First-principles data

crystal, theory, remark, result
InGaP2 (100) [zincblende (110)]/Ca3SnO (110), r2SCAN+rVV10, -, work of separation 1.17 J/m²; shortest distance across 2.69 Å; interface dipole 1.94 eV
Pm-3m TmMg(100) on I4/mcm Ta2Ni(211), r2SCAN+rVV10, -, work of separation 3.43 J/m²; shortest distance across 2.61 Å; contact potential -1.41 eV
La2O2Se (01-11)/AlInP2 (001) [zincblende (100)], r2SCAN+rVV10, -, work of separation 0.86 J/m²; shortest distance across 2.18 Å; interface dipole -0.82 eV
Pt2Si (101)/PtGe (011), r2SCAN+rVV10, -, work of separation 1.95 J/m²; shortest distance across 2.50 Å; contact potential 0.07 eV
Pd3S (111)/Ti2GaN (0001), r2SCAN+rVV10, -, work of separation 4.70 J/m²; shortest distance across 2.47 Å; contact potential -0.19 eV
Pm-3m ScPd3(100) on Fm-3m CaSe(100), r2SCAN+rVV10, this method failed a lab check: work of separation, work of separation 1.34 J/m²
AlInP2 (100) [zincblende (110)]/InSe (0001) [P63/mmc], r2SCAN+rVV10, -, work of separation 0.21 J/m²; shortest distance across 3.36 Å; interface dipole 0.07 eV
NiAl (110) on a B-terminated CuAl2-type Ta2B (001) substrate, r2SCAN+rVV10, -, work of separation 3.62 J/m²; work of adhesion (at most twice the metal's surface energy) 3.62 J/m²; contact angle 36 degrees; spacing 1.57 Å
Au (111) on a monoclinic tungsten trioxide-type WO3 (001) substrate, r2SCAN+rVV10, this method failed a lab check: a work of adhesion's change between two substrates, work of separation 0.420 J/m²; work of adhesion (at most twice the metal's surface energy) 0.417 J/m²; contact angle 131 degrees
"Fm-3m PrH2(111) on P-3m1 MgBr2(0001), fit 2", r2SCAN+rVV10, this method failed a lab check: work of separation, work of separation 0.214 J/m²
Mg (10-10)/Nd2O2Te (103), r2SCAN+rVV10, this method failed a lab check: work of separation, work of separation 0.838 J/m²
"rhombohedral Ga2O3 (01-12)/MgTiO3 (01-12), fit 2", r2SCAN+rVV10, -, work of separation 3.14 J/m²; shortest distance across 1.88 Å; interface dipole 0.773 eV